Simulation summary

* FeNa3O4 (No. 13): HSE largest magnitude of the magnetisation integrated over one Fe-centred atomic sphere 2.69 μ_B
* glaucochroite (MnCaSiO4): HSE largest magnitude of the magnetisation integrated over one Mn-centred atomic sphere 4.27 μ_B
* MoZr2CeO8 (No. 65): HSE largest magnitude of the magnetisation integrated over one Mo-centred atomic sphere 1.08 μ_B
* VNaK2I6 (No. 148): HSE largest magnitude of the magnetisation integrated over one V-centred atomic sphere 1.98 μ_B